Computed values

At the DFT-r2SCAN level, Li3Pb2US6 (space group C2/m) shows a cell volume of 541.0 Å³, a number of formula units Z of 2 and a volume per atom of 22.54 Å³.
At the DFT-PBEsol level, tetragonal WCd3N4 (space group No. 121) shows a cell volume of 240.4 Å³, a number of formula units Z of 2 and a volume per atom of 15.02 Å³.
According to HSE12s, LaAuGe2 (space group R-3m) has a cell volume (hexagonal axes) of 262.6 Å³ and a number of formula units Z of 3.
According to DFT-r2SCAN, trigonal AgLa2PO2 (space group No. 156) has a cell volume (Z = 1) of 119.3 Å³.
According to r2SCAN+rVV10, monoclinic La6Sb3As2Se (space group No. 12) has a cell volume (24 atoms) of 763.4 Å³.
At the bond-order (force field) level, hexagonal ZnTe (space group No. 181) (remark: doubtful: it relaxed to a cell whose proportions differ from the given one's by over 8%) shows a cell volume (Z = 3) of 147.8 Å³.
According to DFT-HSE06, cubic Ru4NbSc (space group No. 216) has a cell volume of 371.5 Å³, a number of atoms in the cell of 24 and a volume per atom of 15.48 Å³.
At the DFT-PBEsol level, Ni3Sn-type InNi3 shows a cell volume (8 atoms) of 100.0 Å³.
According to MACE-MPA-0 (machine-learned potential), Be2ZnCdO4 (space group Pm) has a cell volume of 81.33 Å³ and a number of formula units Z of 1.
At the DFT-r2SCAN level, monoclinic TiCaSiO5 (space group No. 15) shows a cell volume (Z = 4) of 367.7 Å³.
According to DFT-r2SCAN, orthorhombic TiCu2Te3 (space group No. 44) has a cell volume (Z = 2) of 326.2 Å³.
According to DFT-r2SCAN, orthorhombic Al8Ir2W (space group No. 71) has a cell volume (Z = 2) of 331.3 Å³ and a volume per atom of 15.06 Å³.
At the DFT-PBEsol level, tetragonal AuZnNi8Sc2 (space group No. 115) shows a cell volume (Z = 1) of 150.0 Å³.
According to DFT-r2SCAN, orthorhombic Ag7CuRh (space group No. 44) has a cell volume of 292.1 Å³, a number of atoms in the cell of 18 and a volume per atom of 16.23 Å³.
According to r2SCAN+rVV10, monoclinic Zn2PbRb2S4 (space group No. 12) has a cell volume of 461.7 Å³ and a number of atoms in the cell of 18.
At the WC level, cubic InNiLi2 (space group No. 216) shows a cell volume (16 atoms) of 230.5 Å³.
At the DFT-PBEsol level, CsSnBr2I (space group Amm2) shows a cell volume of 409.2 Å³ and a number of atoms in the cell of 10.
According to DFT-PBE, rhombohedral Al2Sc2YN5 (space group No. 166) has a cell volume (hexagonal axes) of 329.1 Å³ and a number of formula units Z of 3.
According to DFT-PBE, tetragonal NbLaCa2O6 (space group No. 123) has a cell volume (Z = 1) of 160.2 Å³.
At the DFT-r2SCAN level, rhombohedral AuY8P3S4 (space group No. 166) shows a cell volume (hexagonal axes) of 1076 Å³ and a number of formula units Z of 3.
At the SevenNet-l3i5 (machine-learned potential) level, tetragonal Pd6FeMn (space group No. 123) shows a cell volume (Z = 1) of 119.2 Å³ and a volume per atom of 14.91 Å³.
At the EAM (force field) level, orthorhombic Al2PtCo5 (space group No. 38) shows a cell volume of 200.6 Å³ and a number of atoms in the cell of 16.
At the DFT-r2SCAN level, CuAsCl (space group R-3m) shows a cell volume (hexagonal axes) of 387.0 Å³ and a number of formula units Z of 6.
According to DFT-r2SCAN, tetragonal ordered Hf0.5Ti1.5P (space group No. 107) has a cell volume of 184.7 Å³ and a number of atoms in the cell of 12.
According to DFT-PBEsol, orthorhombic Ru3Co2Ir4 (space group No. 71) has a cell volume (Z = 2) of 233.6 Å³.
At the PET-MAD-S 1.6 (machine-learned potential) level, rhombohedral GaTlCs2I3F3 (space group No. 160) shows a cell volume (hexagonal axes) of 1043 Å³ and a number of atoms in the cell of 30.
According to MACE-MPA-0 (machine-learned potential), orthorhombic Cu3LiO8 (space group No. 38) has a cell volume (Z = 2) of 273.6 Å³.
At the DFT-r2SCAN level, monoclinic Ba3N4 (space group No. 5) shows a cell volume of 352.7 Å³ and a number of formula units Z of 2.
At the DFT-r2SCAN level, cubic Rh7Au (space group No. 225) shows a cell volume (32 atoms) of 453.4 Å³.
According to BLYP, trigonal PbLaSbO6 (space group No. 149) has a cell volume (Z = 1) of 142.8 Å³ and a volume per atom of 15.87 Å³.
At the r2SCAN+rVV10 level, monoclinic ordered Rb1.5K0.5AgSb (space group No. 6) shows a cell volume (8 atoms) of 287.9 Å³.
According to SevenNet-0 (machine-learned potential), orthorhombic CdPd (space group No. 62) has a cell volume of 140.7 Å³ and a number of atoms in the cell of 8.